DFT results

[HSE06] Ba2UO2N2 (I4/mmm): calculated smallest valence-to-conduction band separation at the same k-point = 1.92 eV, calculated band gap with SOC = 1.66 eV, calculated min. direct gap (incl. SOC) = 1.66 eV
[HSE06] BaSn₅Te₆ (C2/m, no. 12): calculated smallest valence-to-conduction band separation at the same k-point = 0.75 eV, calculated band gap with SOC = 0.61 eV, calculated min. direct gap (incl. SOC) = 0.61 eV
[HSE06] Ag₃VS₄ (P4̄3n, no. 218): calculated smallest valence-to-conduction band separation at the same k-point = 0.45 eV, calculated band gap with SOC = 0.44 eV
[HSE06] Cs2NaBi (P63/mmc): calculated smallest valence-to-conduction band separation at the same k-point = 0.60 eV, calculated band gap with SOC = 0.08 eV, calculated min. direct gap (incl. SOC) = 0.08 eV
[GW (G₀W₀@r2SCAN)] Sr₃BN₃ (P4/mmm, no. 123): calculated smallest valence-to-conduction band separation at the same k-point = 1.60 eV, quasiparticle renormalization factor Z at the VBM = 0.73, quasiparticle weight at the conduction band minimum = 0.81, calculated band gap with SOC = 1.56 eV, calculated min. direct gap (incl. SOC) = 1.58 eV
[HSE06] Ba₂(HF)₃(AsF₆)(BF₄)₂F (P6₃/mmc, no. 194): calculated smallest valence-to-conduction band separation at the same k-point = 8.27 eV, calculated band gap with SOC = 8.27 eV
[r2SCAN+U] BaCo2GeO6 (P-1), no spin: calculated smallest valence-to-conduction band separation at the same k-point = 2.75 eV
[GW (G₀W₀@r2SCAN)] NaHoSe₂ (R3̄m, no. 166) (remark: 4f levels left out): calculated smallest valence-to-conduction band separation at the same k-point = 4.44 eV, quasiparticle renormalization factor Z at the VBM = 0.79, quasiparticle weight at the conduction band minimum = 0.81
[r2SCAN+rVV10] Rb₂TcBr₂Cl₄ (I4/mmm, no. 139): calculated smallest valence-to-conduction band separation at the same k-point = 2.08 eV
[HSE06] SmDy₂YN₄ (P2/m, no. 10) (remark: 4f levels left out): calculated smallest valence-to-conduction band separation at the same k-point = 0.83 eV
[HSE06] Sc2Zr8O19 (P-4m2): calculated smallest valence-to-conduction band separation at the same k-point = 4.25 eV, calculated band gap with SOC = 4.13 eV
[HSE06] Na₃AgPu₂Se₆ (C2/m, no. 12): calculated smallest valence-to-conduction band separation at the same k-point = 1.00 eV